Ta2Se/InSe monolayer junction | r2SCAN+rVV10 with HSE06 band edges (remark: this method failed a lab check: a barrier's change between two contacts, against spectra) | n-type SBH 0.08 eV | p-type SBH 2.332 eV
tetragonal CoPt in P4/nmm | r²SCAN | 11 component of the elastic stiffness tensor in Voigt notation 393 GPa | 12 component of the elastic stiffness tensor in Voigt notation 109 GPa | 13 component of the elastic stiffness tensor in Voigt notation 212 GPa | 33 component of the elastic stiffness tensor in Voigt notation 314 GPa | 44 component of the elastic stiffness tensor in Voigt notation 115 GPa | 66 component of the elastic stiffness tensor in Voigt notation 78.1 GPa